DFT results

With HSE06, we obtain for orthorhombic Ti2PS10 in No. 18 a computed band gap energy E_g of the free-standing monolayer of 1.75 eV.

With Boltzmann equation in r2SCAN, with Cd's mass set to 24.3, we obtain for Mg2CdO3 in Cmc21 (temperature: 300, mass of: Cd, mass: 24.3) a relative coherence contribution to the lattice thermal conductivity at room temperature (BTE, r2SCAN, one element's mass changed) of 1.47 %, a relative weight of four-phonon processes in the scattering of heat-conducting phonons at room temperature after changing the mass of one atomic species (r2SCAN Boltzmann transport) of 7.7 %, a mean free path above which phonons carry half of the heat at room temperature (Boltzmann transport equation, r²SCAN, altered mass for one element) of 55.1 nm, a κ_L along a at room temperature (BTE, r2SCAN, one element's mass modified) of 29.94 W m⁻¹ K⁻¹, a r2SCAN lattice thermal conductivity κ_lat in the b direction at room temperature from the Boltzmann transport equation with one element's mass altered of 33.41 W m⁻¹ K⁻¹ and a lattice thermal conductivity along the c axis at room temperature (BTE, r2SCAN, one element's mass modified) of 42.44 W m⁻¹ K⁻¹.

With r2SCAN, we obtain for monoclinic ScHfAg in No. 12 a Sc 3d electron count per atom (filled states) of 1.8, a mean energy of the filled scandium 3d states measured from the Fermi level of -1.31 eV, a Hf 5d electron count per atom (filled states) of 3.2, a mean energy of the filled hafnium 5d states measured from the Fermi level of -1.28 eV, an Ag 4d electron count per atom (filled states) of 9.8 and a mean energy of the filled silver 4d states measured from the Fermi level of -5.15 eV.

Calculations on trigonal Yb2O2Se in No. 164 with PBEsol (remark: 4f levels left out) yield a computed smallest direct gap of 2.061 eV.

Calculations on triclinic LiLaAmSbO6 in No. 2 with r2SCAN yield a ΔE_hull of 27 meV per atom, an energy of cohesion of 5.44 eV per atom, a mass per unit volume of 7.97 g/cc and a DFT+SOC formation energy of -2.713 eV per atom.

Calculations on monoclinic TlPbMnCl5 in No. 15 with HSE06 yield a computed direct gap E_g^dir of 4.78 eV and a bandgap calculated with spin–orbit coupling (SOC) of 4.12 eV.

With r2SCAN with HSE06 band edges, we obtain for a silicon self-interstitial in γ-Y2Si2O7 (at the chemical potential limit most favorable to the defect) (remark: further charges may be stable) an energy of formation for net charge +4 with the electron chemical potential at the VBM of -9.56 eV, an energy of formation for net charge +3 with the electron chemical potential at the VBM of -6.24 eV, an energy of formation for net charge +2 with the electron chemical potential at the VBM of -3.29 eV, an energy of formation for net charge +1 with the electron chemical potential at the VBM of 0.61 eV, an energy of formation for net charge 0 with the electron chemical potential at the VBM of 4.96 eV and an energy of formation for net charge -1 with the electron chemical potential at the VBM of 10.09 eV.

With r2SCAN+rVV10, we obtain for hexagonal NaGeN in No. 186 (gap: own, wavelength: 589, thickness: 500) a computed absorption onset relative to the band gap of 0.40 eV, a computed E_P at the smallest direct gap of 3.59 eV, a real part of the complex refractive index at 589 nm of 2.84 and a Δn at 589 nm of 0.331.

With r2SCAN+rVV10, we obtain for CuC3NH4I in P-1 a 45 component of the elastic stiffness tensor in Voigt notation of 2.7 GPa, a 46 component of the elastic stiffness tensor in Voigt notation of 3.4 GPa and a 56 component of the elastic stiffness tensor in Voigt notation of -0.2 GPa.

Calculations on K3Au3Bi2 in R-3m with r2SCAN+rVV10 yield a mass per unit volume of 7.77 g/cc and an energy of cohesion of 2.82 eV per atom.

Calculations on tetragonal HfTiCo2Cu2Al2 in No. 115 with r2SCAN yield a magnitude of the Ti quadrupole coupling constant of 3.72 MHz, a max. NQR freq. (Ti) of 0.796 MHz, an electric field gradient V_zz at Co of -0.82 ×10²¹ V/m², an asymmetry parameter of the electric field gradient at Co of 0.22, a magnitude of the Co quadrupole coupling constant of 8.30 MHz and a max. NQR freq. (Co) of 1.77 MHz.

With r2SCAN, we obtain for tetragonal Hf4Ir3Zn in No. 139 an interband part of Im ε(ω) at a photon energy of 3 eV of 11 and an interband part of Im ε(ω) at a photon energy of 5 eV of 14.

With PET-OMat-S+D3(BJ) (machine-learned potential), we obtain for orthorhombic K2MgZnAu2Se4 in No. 21 a θ_D from elastic constants of 123.2 K.

Calculations on orthorhombic HfIr2Al3 in No. 26 with r2SCAN yield a DOS at E_F with SOC of 0.32 per eV per atom and a SOC-corrected cohesive energy of 5.79 eV per atom.

Calculations on Nb3Pd in Pm-3n with BEEF-vdW yield a lowest Γ-point phonon frequency excluding acoustic modes (imaginary reported as negative) of 81.91 cm-1.

Calculations on the α-Pt2Si(101)/cubic CdF2(110) interface with r2SCAN+rVV10 yield a smallest cross-interface atomic separation of 2.52 angstrom and a potential step due to the interface dipole of 0.10 eV.